Calculated properties

| Crystal | Method | Remark | Result |
|---|---|---|---|
| P63/mcm Y5Si3(10-10) on P4/nmm LaCuOSe(100) | r2SCAN+rVV10 with HSE06 band edges | this method failed a lab check: a barrier's change between two metals on one substrate | Schottky barrier height for electrons 0.940 eV; Schottky barrier height for holes 1.68 eV |
| Cmcm BaPd(010) on R-3m Bi2Te3(0001) | r2SCAN+rVV10 | - | shortest nearest-neighbor distance across the interface 2.61 Å |